First-principles data

r²SCAN predicts that Al6CoLa (No. 123) has an optical reflectivity R at 450 nm of 58 %, an optical reflectivity R at 550 nm of 56 %, an optical reflectivity R at 633 nm of 55 % and an optical reflectivity R at 650 nm of 55 %.
r2SCAN+rVV10 gives C16H22Cl6F2N2Sn (No. 2) an E_hull of 136 meV/atom, an atomisation energy per atom of 4.42 eV per atom, a mass per unit volume of 1.84 g/cm³ and a formation enthalpy with spin-orbit coupling of -0.391 eV per atom.
r2SCAN+rVV10 gives P-3m1 TiTe2(0001) on top of Fm-3m HfN(100) an interface separation energy of 1.58 J/m^2, a shortest film–substrate distance of 2.94 Å and a contact potential difference Φ(film) − Φ(substrate) of 2.81 eV.
r2SCAN+rVV10 predicts that AlCa11Sb9 (No. 45) has a formation energy from the elements of -1.17 eV per atom.
r²SCAN predicts that Zn2Ca2GeSi (No. 187) has a Ca 3d PDOS at E_F (states/eV/Ca atom) of 0.18, a Zn 3d PDOS at E_F (states/eV/Zn atom) of 0.002, a Ge 4s PDOS at E_F (states/eV/Ge atom) of 0.001, a Ge 4p PDOS at E_F (states/eV/Ge atom) of 0.063 and a Si 3p PDOS at E_F (states/eV/Si atom) of 0.051.
r2SCAN+U+rVV10 predicts that WRb2SCl5 (No. 107) has a critical temperature for antiferromagnetic order of 4.3 K, a mean-field transition temperature T_MF of 11 K, a Curie–Weiss temperature of -7.4 K, an energy width of the spin-wave spectrum of 6.3 meV and a spin-wave velocity along the fastest direction of 4.1 km/s.
r²SCAN predicts that Re2NaCsO8 (No. 164) has a closest Re–O contact distance of 1.73 Å, a closest Na–O contact distance of 2.35 Å and a closest Cs–O contact distance of 3.17 Å.
r2SCAN+rVV10 gives CdTlK2Cl5 (No. 71) a mean K Bader volume of 21.4 Å^3, a mean Tl Bader volume of 35.6 Å^3, a mean Cd Bader volume of 14.9 Å^3 and a mean Cl Bader volume of 32.9 Å^3.
SevenNet-0 (machine-learned potential) gives Al3Ru4Ta (No. 47) a lowest Γ-point phonon frequency excluding acoustic modes (imaginary reported as negative) of 59.36 cm⁻¹.
r²SCAN predicts that Cs4V2O19S4 (No. 2) has an O 2p orbital occupancy per atom of 4.8 and an occupied O 2p band centre relative to the VBM of -2.78 eV.
r2SCAN+rVV10 predicts that AlCdSbTe (No. 160) has a κ_lat along the a axis at 300 K from the phonon Boltzmann equation in r2SCAN of 9.03 W m-1 K-1, a r2SCAN lattice thermal conductivity κ_L in the b direction at 300 K from the phonon Boltzmann equation of 9.03 W m-1 K-1, a lattice thermal conductivity along the c axis at 300 K (BTE, r2SCAN) of 6.47 W m-1 K-1, a phonon mean free path at 50% cumulative lattice thermal conductivity at 300 K (BTE, r2SCAN) of 53.0 nm, an average LTC at 300 K excluding isotope scattering, from r2SCAN Boltzmann transport calculations of 8.33 W m-1 K-1 and a four-phonon scattering fraction for heat-carrying modes at 300 K from the Boltzmann transport equation with r2SCAN of 21.6 %.
r²SCAN gives TiMnRuSn (I-4m2) a mean atomic spin moment of manganese including its induced spin density of 4.08 Bohr magnetons.
r2SCAN+D3(BJ)-ATM gives GaYF6 (No. 225) a lowest Γ-point phonon frequency excluding acoustic modes (imaginary reported as negative) of -37.85 cm⁻¹, a ⟨ε_∞⟩ of 1.966, a long-wavelength refractive index n_∞ averaged over polarisation directions of 1.402 and a birefringence Δn (n_e − n_o) of 0.000.
GGA-PBEsol gives Mg2Cd5STe6 (R3m) (-1.2% biaxial strain in the (0001) plane) a lowest Γ-point phonon frequency excluding acoustic modes (imaginary reported as negative) of 15.94 cm⁻¹.
r2SCAN+U predicts that VBa3O5 (No. 130) has an average volume per atom of 17.6 Å3/atom.
r²SCAN predicts that MoWSi2C4 (No. 156) has a formation energy from the elements of 0.12 eV per atom.
HSE gives IrTaSe4 (No. 31) a calculated minimum direct band gap of 0.74 eV, a calculated fundamental gap including spin–orbit effects of 0.60 eV and a calculated minimum direct band gap with spin-orbit coupling of 0.60 eV.
HSE06 + spin-orbit coupling gives electrons in Sr2CaO3 (Fddd) a Seebeck coefficient S at T = 300 K and doping concentration 1e+18 cm⁻³ of -519 μV/K, a Seebeck coefficient S at T = 300 K and doping concentration 1e+19 cm⁻³ of -322 μV/K, a Seebeck coefficient S at T = 300 K and doping concentration 1e+20 cm⁻³ of -143 μV/K and a Seebeck coefficient S at T = 300 K and doping concentration 1e+21 cm⁻³ of -35 μV/K.
r2SCAN+rVV10 predicts that InCl5 (P2/m) has a calculated minimum direct band gap of 2.30 eV.
MS2 gives CuNiCaSi2 (No. 119) a calculated energy band gap of 0.00 eV.
r²SCAN predicts that MoInO4F (No. 12) has a hole effective mass along b of 3.5 m₀, a hole mass 11° off the c-axis of 7.3 m₀ and a hole effective mass at 11° from the normal to the bc plane of 8.3 m₀.
PET-OMat-S (machine-learned potential) predicts that SnInAgTe4 (No. 82) has an elastic tensor component C44 of 14.89 GPa, a Poisson's ratio (Hill) of 0.255, a longitudinal acoustic velocity (polycrystalline average) of 2.568 km/s, a speed of sound (shear waves, polycrystal) of 1.473 km/s and a Debye temperature (elastic) of 147.4 K.
r²SCAN predicts that CoCaSi2 (No. 11) has an optical reflectivity R at 450 nm of 41 %, an optical reflectivity R at 550 nm of 46 %, an optical reflectivity R at 633 nm of 47 % and an optical reflectivity R at 650 nm of 47 %.
r²SCAN gives Sr2NiIrZn6 (R-3m) an average volume per atom of 20.2 Å3/atom.